Computed values

According to r2SCAN, Ir₂YGeP in I4mm, No. 107 has a calculated band gap of 0.00 eV.
At the r2SCAN level, BiAgO₂ in C2/m, No. 12 shows a bulk over shear modulus of 3.72, a longitudinal sound speed of 2.85 km/s, a transverse sound speed of 1.27 km/s, a mean sound speed of 1.43 km/s, a Debye temperature of 161 K and a minimum lattice thermal conductivity of 0.43 W/(m K).